First-principles data

crystal	symmetry	method	result
CdZn$_{2}$SeTe$_{2}$	P3m1	PET-MAD-S 1.6 (machine-learned potential)	unit-cell volume 171.5 Å³; number of atoms in the cell 6
SrMg$_{2}$In$_{6}$	Immm	DFT-PBEsol	unit-cell volume 485.1 Å³; number of atoms in the cell 18
Ta$_{6}$V$_{2}$O$_{11}$	P$\bar{3}$m1	DFT-PBE	unit-cell volume (19 atoms) 236.7 Å³
Ti$_{4}$AuZnC$_{2}$	P$\bar{6}$m2	MS2	unit-cell volume (Z = 1) 109.0 Å³